Crystal, Symmetry, Theory, Unit cell volume [Å³], Number of atoms in the cell
Ga3AlBAs5, #8, PBEsol, 412.5, 20
tin, #221, PET-OMAD-S (machine-learned potential), 27.83, 1